DFT results

r2SCAN predicts that Cs₂PtSn₁₂ (No. 202) has a unit-cell volume of 2779 Å³ and a number of atoms in the cell of 60.
PET-OMat-S (machine-learned potential) predicts that FeMo (No. 129) (remark: not the ground state) has a cell volume of 54.75 Å³ and a number of formula units Z of 2.
WC gives LiNaO₄Se (No. 216) a unit cell volume of 532.3 Å³ and a number of formula units Z of 4.
PBEsol predicts that Ag3PSe4 (I-42m) has a conventional cell volume (16 atoms) of 388.1 Å³ and a volume per atom of 24.25 Å³.